{"compound": "CoMnGaCrN4", "space_group": "P3m1", "method": "r2SCAN", "density [g/cm3]": 6.10, "energy relative to competing phases [meV/atom]": 174, "E_coh [eV atom⁻¹]": 4.53}
{"compound": "CaAu2Ge (calcium gold germanide)", "space_group": "Cmcm", "method": "r2SCAN", "Vzz(Ca) [×10²¹ V/m²]": -1.34, "asymmetry parameter of the electric field gradient at Ca": 0.38, "abs(CQ) for Ca [MHz]": 1.33, "highest Ca NQR frequency [MHz]": 0.280, "Vzz(Ge) [×10²¹ V/m²]": 3.32, "asymmetry parameter of the electric field gradient at Ge": 0.83}